DFT results

YPdCdGe2 [I-4m2]
functional: DFT-r2SCAN
volume: 19 Å³/atom

MgAl₂TiO₆ [R3̄, no. 148]
functional: DFT-r2SCAN
volume: 9 Å³/atom

V₄Co₂N [Fd3̄m, no. 227]
functional: DFT-r2SCAN
volume: 11 Å³/atom

KCo₄(PO₄)₃ [Pnnm, no. 58]
functional: r2SCAN+U
volume: 12 Å³/atom